Formula, Space group, System, Method, Remark, Result
TiPbAs2O8, C2/m, +3% biaxial strain in the (010) plane, HSE06+BSE, -, electron–hole binding energy of the lowest direct excitonic state 0.967 eV; BSE refractive index at 589 nm 2.127
YLaCN2O2, P3m1, -, HSE06+BSE, doubtful, electron–hole binding energy of the lowest direct excitonic state 0.794 eV; BSE refractive index at 589 nm 2.084
Na2SiTeO6, R3, -, HSE06+BSE, -, electron–hole binding energy of the lowest direct excitonic state 1.515 eV; energy of the first bright exciton 4.431 eV; BSE refractive index at 589 nm 1.796
BaNaSF, P4/nmm, -, G0W0+BSE, -, electron–hole binding energy of the lowest direct excitonic state 0.662 eV; energy of the first bright exciton 4.917 eV; BSE refractive index at 589 nm 1.919